First-principles data

| Formula | Method | E_g (HSE06+SOC) [eV] | Signed inversion gap at the HSE06 level (positive if normal, negative if inverted) [eV] |
|---|---|---|---|
| cubic perovskite BaPbO3 | HSE06 with spin-orbit coupling | 0.00 | 0.04 |